DFT results

According to DFT (r2SCAN), TaNiAu (C2/m) has a conventional cell volume (Z = 4) of 180.5 Å³.
At the PET-OMAD-S (machine-learned potential) level, CdSSe$_{2}$Zn$_{2}$ (I-4m2) shows a cell volume V of 276.2 Å³ and a number of formula units Z of 2.
According to DFT (PBE), MgAg4Sb2 (R-3m) has a unit cell volume (hexagonal axes) of 446.5 Å³ and a number of atoms in the cell of 21.
According to DFT (PBEsol), AlB$_{3}$In$_{2}$N$_{6}$ (P31m) has a unit cell volume (12 atoms) of 115.3 Å³.
At the DFT (r2SCAN) level, MoO$_{6}$Sr$_{3}$ (P2$_{1}$/c) shows a unit cell volume (Z = 4) of 567.6 Å³.
At the DFT (r2SCAN) level, Ag$_{8}$Al$_{7}$O$_{16}$Ta (P-3m1) shows a volume of the unit cell (32 atoms) of 373.8 Å³.
According to DFT (r2SCAN), Ag$_{2}$In$_{3}$K (Cmcm) has a cell volume (24 atoms) of 628.3 Å³ and a volume per atom of 26.18 Å³.
According to DFT (r2SCAN), Al$_{4}$GeO$_{8}$ (F-43m) has a volume of the unit cell (Z = 4) of 497.6 Å³.